formula, space group, system, method, remark, result
CoNbO4, C2/m, Co monovacancy, r2SCAN with HSE06 band edges, -, Franck–Condon shift for hole capture at charge -2 0.07 eV; emission FWHM at 300 K for hole capture in charge state -2 0.14 eV
indium gallium zinc oxide, R3m, "As substituting for O, 3a (0, 0, 0.36)", DD-RSH-CAM, further charges may be stable, Franck–Condon shift for hole capture at charge -1 0.76 eV; mean phonon energy Eph for capture of a hole by the -1 charge state 54 meV; lower bound on the Huang–Rhys factor S for hole capture in charge state -1 14.1; classical barrier for nonradiative hole capture in charge state -1 2.44 eV; emission peak energy for radiative hole capture in charge state -1 2.72 eV
Ag2MgGeO4, I-4, antisite Ag on the Mg sublattice, r2SCAN with HSE06 band edges, -, Franck–Condon shift for hole capture at charge -1 0.38 eV